WTiS₃Se (P3m1) | GFN1-xTB (tight binding) | unit cell volume (Z = 1): 103.5 Å³
MoCrTaC₃ (P3m1) | DFT-PBE | unit cell volume (6 atoms): 60.99 Å³
Ga₃AlLa₄O₁₂ (P1̄) | DFT (r2SCAN) | unit cell volume (20 atoms): 231.4 Å³
SnZrMn₂O₆ (R3) | DFT-PBE (remark: not the ground state) | unit cell volume (hexagonal axes): 368.9 Å³ | number of formula units Z: 3
Ni₂SbPO₈ (Imm2) | hybrid DFT (HSE06) | unit cell volume (Z = 2): 228.3 Å³
WHfSi (F4̄3m) | DFT-PBE | unit cell volume: 238.8 Å³ | number of atoms in the cell: 12
Na3Sn2ClF6 (R-3c) | r²SCAN0 | unit cell volume (hexagonal axes): 1207 Å³ | number of atoms in the cell: 72
AlRe₂ (I4/mmm) | MACE-MPA-0 (machine-learned potential) | unit cell volume: 85.61 Å³ | number of atoms in the cell: 6
HfZr3Al2C2 (P3m1) | PET-OMat-S (machine-learned potential) | unit cell volume: 137.8 Å³ | number of formula units Z: 1
caesium metaarsenite (P6₃/mmc) | MACE-MPA-0 (machine-learned potential) | unit cell volume: 138.4 Å³ | number of atoms in the cell: 8
CoSb₆Te₂ (P6̄2m) | DFT-PBEsol | unit cell volume: 237.6 Å³ | number of atoms in the cell: 9 | volume per atom: 26.40 Å³
Mg₄SrBaN₄ (P3̄m1) | DFT (r2SCAN) | unit cell volume (10 atoms): 149.7 Å³
CdSn₂Se₃ (P3̄m1) | DFT-PBE | unit cell volume (Z = 1): 159.1 Å³
Sc₃Si (P4₂/n) | DFT (r2SCAN) | unit cell volume: 689.9 Å³ | number of atoms in the cell: 32 | volume per atom: 21.56 Å³
AlLaCN₂O₂ (P3m1) | vdW-DF3-opt1 | unit cell volume: 91.99 Å³ | number of formula units Z: 1
RhAgTe₄ (P2₁/c) | DFT (r2SCAN) | unit cell volume (Z = 2): 306.5 Å³ | volume per atom: 25.54 Å³